Computed values

| Crystal | Space group | Functional | Result | measured |
|---|---|---|---|---|
| zinc diarsenide | P43212 | r2SCAN | E_hull 0.0 meV per atom; atomization energy per atom 2.62 eV atom⁻¹; crystallographic density D_x 5.11 g/cc | ZnAs2 (orthorhombic): density 5.08 g/cm³ |
| Am4Zr3TiO14 | R-3m | r2SCAN | E_hull 5 meV per atom; atomization energy per atom 6.71 eV atom⁻¹; crystallographic density D_x 8.55 g/cc; ΔE_f with SOC -3.518 eV atom⁻¹ | - |
| Tl2CoGeO6 | R3 | r²SCAN+U | E_hull 47 meV per atom; crystallographic density D_x 9.22 g/cc; ΔE_f with SOC -1.228 eV atom⁻¹ | - |
| CuNbO3 | P21/c | r2SCAN | E_hull 73 meV per atom; atomization energy per atom 5.87 eV atom⁻¹; crystallographic density D_x 6.14 g/cc | - |
| (H3O)2HfF6 | P-3m1 | r²SCAN+rVV10 | E_hull 55 meV per atom; atomization energy per atom 4.36 eV atom⁻¹; crystallographic density D_x 2.96 g/cc; ΔE_f with SOC -2.245 eV atom⁻¹ | - |
| TlIrIO6 | P312 | r2SCAN | E_hull 102 meV per atom; atomization energy per atom 3.62 eV atom⁻¹; crystallographic density D_x 7.00 g/cc; ΔE_f with SOC -0.540 eV atom⁻¹ | - |
| Ce4Y2O11 | P-4m2 | r2SCAN | E_hull 63 meV per atom; atomization energy per atom 6.96 eV atom⁻¹; crystallographic density D_x 6.36 g/cc | - |
| Tl3UBr6 | P21/c | r²SCAN+U | E_hull 27 meV per atom; crystallographic density D_x 5.86 g/cc | - |